DFT results

r2SCANh run on monoclinic Sn₂Te₅ in C2/m, #12 finished: cell volume = 516.0 Å³, number of formula units Z = 2
HSEsol run on hexagonal iron(II) sulfide (FeS) in P6₃/mmc, #194 finished: volume of the conventional unit cell = 50.24 Å³, number of formula units Z = 2, volume per atom = 12.56 Å³
PET-MAD-S 1.6 (machine-learned potential) run on orthorhombic RuW₂NbO₈ in Cmmm, #65 finished: unit-cell volume (24 atoms) = 267.4 Å³
MACE-MPA-0 (machine-learned potential) run on monoclinic Ca₂Ag₂Bi₂Se₃S₃ in Pm, #6 finished: conventional cell volume = 317.5 Å³, number of atoms in the cell = 12
optPBE-vdW run on monoclinic CsVTe₂ in C2/c, #15 finished: cell volume = 649.0 Å³, number of atoms in the cell = 16
MACE-MPA-0 (machine-learned potential) run on BSiAsN4 in R3 finished: conventional cell volume (hexagonal axes, Z = 3) = 276.6 Å³, volume per atom = 13.17 Å³
PBE run on Ba3Ti3O6(BO3)2 in P-62m finished: conventional cell volume (Z = 1) = 261.4 Å³
SevenNet-l3i5 (machine-learned potential) run on KLaZr2O6 in P4/mmm finished: cell volume V (10 atoms) = 145.8 Å³
r2SCAN+rVV10 run on rhombohedral PbSiCSn in R3m, #160 finished: cell volume (hexagonal axes, Z = 3) = 238.7 Å³
r2SCAN run on In2GaAs3 in I-4m2 finished: unit cell volume (12 atoms) = 318.1 Å³, volume per atom = 26.51 Å³
MACE-MPA-0 (machine-learned potential) run on CsInSe2 in I-4m2 finished: unit-cell volume (Z = 2) = 277.6 Å³, volume per atom = 34.70 Å³
r2SCAN run on orthorhombic barium triselenide (BaSe₃) in Cmcm, #63 finished: cell volume V = 548.1 Å³, number of atoms in the cell = 16, volume per atom = 34.26 Å³
HISS run on SrEu4Mg in P4/mmm finished: cell volume = 287.1 Å³, number of formula units Z = 1
PBEsol run on MnRuPt2Ni2 in P2/m finished: volume of the unit cell = 76.57 Å³, number of atoms in the cell = 6
r2SCAN run on orthorhombic YSc₃In₄ in Pmma, #51 finished: cell volume V = 373.3 Å³, number of formula units Z = 2
WC run on tetragonal LiIn₃Ga₃Bi in P4mm, #99 finished: unit cell volume = 180.1 Å³, number of atoms in the cell = 8, volume per atom = 22.51 Å³
PET-OMat-S (machine-learned potential) run on rhombohedral In₂CTe in R3m, #160 finished: conventional cell volume (hexagonal axes) = 307.5 Å³, number of atoms in the cell = 12, volume per atom = 25.63 Å³
GFN1-xTB (tight binding) run on 21R-silicon carbide finished: volume of the conventional unit cell (hexagonal axes, Z = 21) = 474.0 Å³, volume per atom = 11.28 Å³
PBEsol run on rhombohedral CaHfSb₂ in R3̄m, #166 finished: volume of the unit cell (hexagonal axes) = 322.9 Å³, number of atoms in the cell = 12, volume per atom = 26.91 Å³
r2SCAN run on calcium carbide-I finished: conventional cell volume = 96.07 Å³, number of formula units Z = 2, volume per atom = 16.01 Å³
r2SCAN run on orthorhombic PdSn₄ in Ccce, #68 finished: unit cell volume = 482.8 Å³, number of atoms in the cell = 20
rVV10 run on monoclinic C₂H₉N₄O₄P in Cc, #9 (remark: doubtful: the cell isn't fully relaxed) finished: unit cell volume (Z = 4) = 723.6 Å³
r2SCAN run on tetragonal Y₂CuIn in P4/mmm, #123 finished: unit cell volume = 94.82 Å³, number of atoms in the cell = 4
r2SCAN run on orthorhombic HfNiB₂ in Pnma, #62 finished: cell volume V = 163.0 Å³, number of formula units Z = 4
MACE-MPA-0 (machine-learned potential) run on Na2Li2NpO5 in Cm finished: unit cell volume = 244.2 Å³, number of atoms in the cell = 20
LDA run on hexagonal YPd₂Al₃ in P6/mmm, #191 finished: unit cell volume = 100.4 Å³, number of atoms in the cell = 6
PBEsol run on monoclinic SbAs₃Te₆ in P2₁/m, #11 (remark: doubtful: it relaxed to a cell whose proportions differ from the given one's by over 8%) finished: volume of the conventional unit cell = 594.6 Å³, number of formula units Z = 2
PET-MAD-S 1.6 (machine-learned potential) run on Sc2GaC in R3m finished: unit cell volume (hexagonal axes) = 205.3 Å³, number of atoms in the cell = 12
r2SCAN run on tetragonal Sm₂MoSiO₈ in I4̄, #82 finished: cell volume (24 atoms) = 294.5 Å³
PBEsol run on tetragonal CsMg₄SbBi₂ in P4/mmm, #123 finished: unit cell volume (Z = 1) = 257.3 Å³, volume per atom = 32.16 Å³
PET-OMAD-S (machine-learned potential) run on cubic NbRuMo₂ in F4̄3m, #216 finished: cell volume (Z = 4) = 245.6 Å³, volume per atom = 15.35 Å³
SCAN run on dimorphite (tetraarsenic trisulfide) finished: volume of the conventional unit cell (28 atoms) = 789.6 Å³